DFT results

- tetragonal BaSr2Ca2Mg [I-4m2, tetragonal]: PBEsol unit cell volume (Z = 4) 1052 Å³
- hexagonal ScOsGe [P-62m, hexagonal]: PBEsol volume of the conventional unit cell 142.1 Å³, number of formula units Z 3
- chalcopyrite MgSiP2: r2SCAN unit cell volume 332.8 Å³, number of atoms in the cell 16
- rhombohedral ordered Ga0.4Al0.6As [R3m, rhombohedral]: GFN1-xTB (tight binding) unit-cell volume (hexagonal axes, 30 atoms) 678.0 Å³
- hexagonal MgAgAu [P6_3/mmc, hexagonal]: r2SCAN cell volume 105.7 Å³, number of formula units Z 2
- cubic YNiSb [F-43m, cubic]: r2SCAN volume of the unit cell 253.7 Å³, number of formula units Z 4
- hexagonal MoVN2 [P-6m2, hexagonal]: PBE unit cell volume (Z = 1) 37.55 Å³
- tetragonal LiPo4Te3 [P4/nmm, tetragonal]: r²SCAN+rVV10 unit cell volume 541.4 Å³, number of formula units Z 2
- rhombohedral Si3B4O12 [R3, rhombohedral]: PBE unit-cell volume (hexagonal axes, Z = 3) 1552 Å³
- NaCl-type SrO: PBEsol unit cell volume 135.3 Å³, number of formula units Z 4
- orthorhombic Ta12RhAuSb2 [Pmm2, orthorhombic]: PBEsol cell volume (16 atoms) 280.5 Å³, volume per atom 17.53 Å³
- Al2AsSb [P-4m2]: TPSS unit cell volume 105.8 Å³, number of formula units Z 1
- triclinic PbSiGe10 [P1, triclinic]: PBEsol cell volume (12 atoms) 253.8 Å³, volume per atom 21.15 Å³
- hexagonal MgCu5 [P-62m, hexagonal]: OFR2 cell volume V 73.79 Å³, number of formula units Z 1
- xenotime-type ScAsO4: r²SCAN+rVV10 cell volume (Z = 4) 274.6 Å³
- cubic Cs2GaMoF6 [Fm-3m, cubic]: r²SCAN+U unit cell volume 771.2 Å³, number of formula units Z 4
- tetragonal Mg2PdBi [P4/mmm, tetragonal]: r²SCAN+SOC volume of the conventional unit cell (Z = 1) 84.56 Å³
- BaScAgTe3 [Cmcm]: PET-OMAD-S (machine-learned potential) volume of the conventional unit cell 707.3 Å³, number of atoms in the cell 24
- ZnGeN2 [P21/c]: PET-MAD-S 1.6+D3(BJ) (machine-learned potential) conventional cell volume 189.2 Å³, number of atoms in the cell 16
- triclinic Bi15AlZr8O40 [P1, triclinic]: r²SCANh unit cell volume (64 atoms) 848.6 Å³
- monoclinic Sr2ZnCoO4 [P2_1/m, monoclinic]: r²SCAN+U unit-cell volume 220.0 Å³, number of atoms in the cell 16
- monoclinic Hf2Ta3NbC6 [Pm, monoclinic]: r2SCAN cell volume 138.5 Å³, number of formula units Z 1
- tetragonal Mg3Pd13Sb2 [P4/mmm, tetragonal]: r2SCAN cell volume (Z = 1) 296.8 Å³, volume per atom 16.49 Å³
- orthorhombic Zn2AlNO2 [Cmc2_1, orthorhombic]: LDA volume of the unit cell 263.2 Å³, number of atoms in the cell 24, volume per atom 10.97 Å³
- Ni [Fm-3m]: PBE volume of the conventional unit cell 43.47 Å³, number of atoms in the cell 4
- cubic SrCl2: revPBE+D3 cell volume V (12 atoms) 353.0 Å³
- hexagonal BaCuBi [P6_3/mmc, hexagonal]: r²SCAN+rVV10 cell volume 181.5 Å³, number of atoms in the cell 6
- BAl6P2As5 [Imm2]: PBEsol volume of the unit cell 582.0 Å³, number of formula units Z 2, volume per atom 20.79 Å³
- tetragonal Mn3Co4Ga [P4/mmm, tetragonal]: SOGGA cell volume V (Z = 1) 88.49 Å³
- NaLaZr2O6 [P4/mmm]: r2SCAN unit cell volume 139.4 Å³, number of formula units Z 1
- monoclinic Pb2ZnHgTe4 [P2/m, monoclinic]: r2SCAN volume of the conventional unit cell 241.4 Å³, number of formula units Z 1, volume per atom 30.17 Å³
- cubic Mg2Ge: PBEsol cell volume (Z = 4) 257.2 Å³, volume per atom 21.43 Å³